Computed values

non-crystalline Ag5Sb32Se63 was studied in r2SCAN+rVV10 (remark: a learned potential made the glass), where its mass per unit volume equals 5.29 g/cm3.
Mn3Al2B2 (Cmmm) (nonmagnetic calculation) was studied in r²SCAN, where its theoretical density equals 5.84 g/cm3, its cohesive energy of the solid equals 4.40 eV/atom and its DOS at the Fermi level equals 0.759 per eV per atom.
Within r2SCAN+rVV10, UBiSb (P4/nmm) is found to have a theoretical density of 10.8 g/cm3.
Hf4Si3AsTe4 (P-42m) was studied in r²SCAN, where its theoretical density equals 8.18 g/cm3, its decomposition energy ΔE_d (compound minus competing phases) equals 19 meV atom⁻¹, its cohesive energy of the solid equals 5.10 eV/atom and its DOS at the Fermi level equals 0.18 per eV per atom.
Within r²SCAN, MgTiAu2 (P63/mmc) is found to have a theoretical density of 10.76 g/cm3, an average distance from each atom to its closest neighbor of 2.701 Å, a cell length a of 4.499 Å, a c-axis lattice parameter of 8.212 Å and a mean distance between the titanium site and the 8 closest atoms of 2.886 Å.
amorphous La64Mg29Si7 oxide was studied in r2SCAN+rVV10 (remark: a learned potential made the glass), where its mass per unit volume equals 5.47 g/cm3.
Within r²SCAN, MgZnSn2As4 (I-4) is found to have a theoretical density of 4.917 g/cm3, an average distance from each atom to its closest neighbor of 2.532 Å, a cell length a of 5.965 Å, a c-axis lattice parameter of 11.90 Å and a mean distance between the zinc site and the 4 closest atoms of 2.482 Å.
Within r²SCAN, cobalt disulfide (CoS2) (Pnnm) is found to have a theoretical density of 4.73 g/cm3. Experimentally, CoS2 (Pa-3) has a density of 4.732 g/cm³.
Within r2SCAN+rVV10, Mg2HgTe3 (Pnnm) is found to have a theoretical density of 5.11 g/cm3, a decomposition energy ΔE_d (compound minus competing phases) of 32 meV atom⁻¹ and a cohesive energy of the solid of 2.69 eV/atom.
non-crystalline 32.5La2O3·37.1HfO2·30.5ZrO2 was studied in r2SCAN+rVV10 (remark: a learned potential made the glass), where its density (d) equals 6.899 g/cm3, its tensile modulus equals 105.494 GPa, its average coordination number of the cations equals 6.609, its average bond distance equals 2.319 Å and its per-atom formation energy equals -3.745 eV/atom.
Within r²SCAN, SrIn2GeO6 (Fdd2) is found to have a theoretical density of 5.96 g/cm3, a decomposition energy ΔE_d (compound minus competing phases) of 48 meV atom⁻¹ and a cohesive energy of the solid of 4.91 eV/atom.
Within r²SCAN, Ga2Si2O7 (P-1) is found to have a theoretical density of 4.22 g/cm3, a decomposition energy ΔE_d (compound minus competing phases) of 32 meV atom⁻¹ and a cohesive energy of the solid of 5.74 eV/atom.
Within r²SCAN, Cs2LiCl3 (Cmcm) is found to have a theoretical density of 3.31 g/cm3, a decomposition energy ΔE_d (compound minus competing phases) of 10 meV atom⁻¹ and a cohesive energy of the solid of 3.33 eV/atom.
Within r²SCAN, RuCo4NiIn2 (R-3m) is found to have a theoretical density of 9.653 g/cm3, an average distance from each atom to its closest neighbor of 2.572 Å, a cell length a of 4.238 Å, a c-axis lattice parameter of 20.74 Å and a mean distance between the indium site and the 14 closest atoms of 2.766 Å.
Within r2SCAN+rVV10, non-crystalline 83SiO2·17ZrO2 (remark: a learned potential made the glass) is found to have a mass per unit volume of 2.66 g/cm3.
La2BeGeO6 (C2) was studied in r²SCAN, where its theoretical density equals 5.66 g/cm3, its decomposition energy ΔE_d (compound minus competing phases) equals 92 meV atom⁻¹ and its cohesive energy of the solid equals 6.27 eV/atom.